- Hf6P3Se4S2 (space group C2/m, monoclinic): r2SCAN+D3(BJ) conventional cell volume 638.0 Å³, number of atoms in the cell 30
- Li3Cu4NbO8 (space group C2/m, monoclinic): PBEsol conventional cell volume 305.8 Å³, number of atoms in the cell 32, volume per atom 9.555 Å³
- LuNbO4 (space group P2/c): PBE conventional cell volume (Z = 2) 142.7 Å³, volume per atom 11.89 Å³
- Cd2GeSe4 (space group Fmm2, orthorhombic): MACE-MPA-0 (machine-learned potential) conventional cell volume (28 atoms) 838.8 Å³, volume per atom 29.96 Å³
- In2AuSb3 (space group Imm2, orthorhombic): PBEsol conventional cell volume 389.6 Å³, number of formula units Z 2
- CoNb2Si2 (space group C2/m, monoclinic): PBEsol conventional cell volume (20 atoms) 278.3 Å³, volume per atom 13.91 Å³
- Ba3MoO6 (space group Fm-3m): BEEF-vdW conventional cell volume (Z = 4) 712.0 Å³
- Cu4ZnO3 (space group P6_3/mmc, hexagonal): r2SCAN conventional cell volume (16 atoms) 162.1 Å³
- ScZr2Pt2AgSn3 (space group Imm2): HSEsol conventional cell volume (Z = 2) 382.5 Å³
- Ni2CuZn (space group Cm, monoclinic): r2SCAN conventional cell volume (Z = 2) 89.84 Å³, volume per atom 11.23 Å³
- CuPt-ordered InGaSb2 (space group R3m): MACE-MPA-0 (machine-learned potential) conventional cell volume (hexagonal axes, 12 atoms) 395.6 Å³
- HgSe6Br2 (space group C2/m): optB86b-vdW conventional cell volume (18 atoms) 489.1 Å³
- PbBrF (space group P4/nmm): revPBE (remark: it relaxed far from the starting structure) conventional cell volume (Z = 2) 191.2 Å³
- Co3Ni2Si10 (space group C2/m, monoclinic): GFN1-xTB (tight binding) conventional cell volume 421.6 Å³, number of atoms in the cell 30, volume per atom 14.05 Å³
- La3TaS7 (space group Cmcm, orthorhombic): PBEsol conventional cell volume (Z = 4) 1005 Å³, volume per atom 22.85 Å³
- BaZn4Si3 (space group P4/mmm, tetragonal): optB88-vdW conventional cell volume 155.5 Å³, number of formula units Z 1
- YScIn2AlN5 (space group Imm2, orthorhombic): SevenNet-l3i5 (machine-learned potential) conventional cell volume 247.3 Å³, number of atoms in the cell 20
- TiV2H4 (space group I4_1/a, tetragonal): PBE conventional cell volume 211.6 Å³, number of formula units Z 4
- TiWRuC (space group P-6m2): r2SCAN conventional cell volume (Z = 2) 101.0 Å³
- SrMgSbH (space group P3m1, trigonal): HSE06 conventional cell volume (4 atoms) 93.76 Å³, volume per atom 23.44 Å³
- CsAcPtO3 (space group C2/m, monoclinic): r2SCAN conventional cell volume (Z = 4) 458.2 Å³
- strontium fluorotitanate (space group R-3m, rhombohedral): PET-MAD-S 1.6+D3(BJ) (machine-learned potential) conventional cell volume (hexagonal axes) 305.7 Å³, number of atoms in the cell 24, volume per atom 12.74 Å³
- Chevrel-phase LiMo6Se8 (space group R-3, rhombohedral): PBEsol conventional cell volume (hexagonal axes) 885.4 Å³, number of formula units Z 3
- Mg3STe2 (space group P3m1, trigonal): PET-OMAD-S+D3(BJ) (machine-learned potential) conventional cell volume 169.9 Å³, number of formula units Z 1
- BaHAt (space group P4/nmm, tetragonal): r2SCAN+rVV10 conventional cell volume 180.2 Å³, number of atoms in the cell 6
- Ti6SeO5 (space group P-62m, hexagonal): PBEsol conventional cell volume (Z = 1) 127.8 Å³
- CdZn3Se2STe (space group Cm, monoclinic): PET-OMAD-S (machine-learned potential) conventional cell volume 388.3 Å³, number of atoms in the cell 16
- MgCr2S4 (space group C2/m): r2SCAN conventional cell volume 248.5 Å³, number of formula units Z 2
- Ti3Ru3Ir2RhAl3 (space group Imm2, orthorhombic): r2SCAN conventional cell volume 333.2 Å³, number of formula units Z 2
- MgZrO3 (space group I4/mcm): LDA conventional cell volume 241.9 Å³, number of atoms in the cell 20, volume per atom 12.10 Å³
- Na2BaMg2Ge2 (space group R-3m, rhombohedral): PBE conventional cell volume (hexagonal axes) 559.9 Å³, number of formula units Z 3, volume per atom 26.66 Å³
- MgMoF6 (space group R-3, rhombohedral): PBEsol conventional cell volume (hexagonal axes) 363.5 Å³, number of atoms in the cell 24